First-principles data

MgTe/Zn0.625Cd0.375Se0.0625Te0.9375 on Zn0.5Mg0.5Te(001) was studied in HSE06 with spin–orbit coupling, where its CBO (Zn0.625Cd0.375Se0.0625Te0.9375 relative to MgTe) equals -0.801 eV, its VBO (MgTe relative to Zn0.625Cd0.375Se0.0625Te0.9375) equals -0.697 eV, its calculated band gap Eg of MgTe equals 3.01 eV and its calculated band gap Eg of Zn0.625Cd0.375Se0.0625Te0.9375 equals 1.51 eV.
MgP2 (Cmce) (at 600 K) was studied in DFT-r2SCAN, where its cubic force at classical thermal amplitudes (% of harmonic) equals 26, its Γ_4ph as a percentage of Γ_total for heat-carrying phonons equals 15 and its wave-like tunneling share of κL in percent equals 24.
Se at the P position in α-ZnP2 (P4_32_12) (site 8b at 0.01 0.02 0.37) was studied in r²SCAN with HSE06 band edges, where its transition level ε(1+/0) measured from the VBM equals 1.53 eV, its transition level ε(1+/0) measured down from the CBM equals 0.61 eV, its transition level ε(0/1-) measured from the VBM equals 1.75 eV and its transition level ε(0/1-) measured down from the CBM equals 0.40 eV.
Nb3Mo2Fe (Cmmm) was studied in DFT-r2SCAN, where its bare plasma frequency ωpl equals 5.20 eV, its square root of the mean-square Fermi velocity equals 5.22 ×10⁵ m/s, its interconnect figure of merit ρλ equals 10.6 ×10⁻¹⁶ Ω m², its minimum unscreened plasma frequency equals 4.81 eV, its ωp,max equals 5.65 eV and its figure of merit ρλ along the optimal transport axis equals 9.62 ×10⁻¹⁶ Ω m².
Within DFT (LDA), Co5Al4Ge (P4/mmm) is found to have a density of states within about 0.2 eV of the Fermi energy of 0.653 states/eV per atom and a largest local spin magnetic moment μ_spin of 0.265 μB.
Within DFT-r2SCAN, ScWN3(11-20) (R3c) (a half layer of N termination above a half layer of N and N) is found to have a calculated forbidden gap width at the crystal surface of 1.81 eV.
Within r²SCAN+rVV10 shifted to the HSE06 gap, Rb3YBi2S6 (C2/m) is found to have a direct absorption edge (α = 1 μm⁻¹) of 3.26 eV, a calculated energy difference ΔE (absorption onset minus band gap) of 0.51 eV, a direct absorption edge (α = 10 μm⁻¹) of 3.35 eV, an α_dir(589 nm) of 0.00 per μm and an ideal solar cell efficiency for a 0.5 μm thick absorber with direct absorption only of 2.4 %.
Sc2WRu3 (Cmmm) was studied in DFT-r2SCAN, where its bare plasma frequency ωpl equals 4.06 eV, its square root of the mean-square Fermi velocity equals 6.23 ×10⁵ m/s, its interconnect figure of merit ρλ equals 19.4 ×10⁻¹⁶ Ω m², its minimum unscreened plasma frequency equals 3.03 eV, its ωp,max equals 4.65 eV and its figure of merit ρλ along the optimal transport axis equals 14.6 ×10⁻¹⁶ Ω m².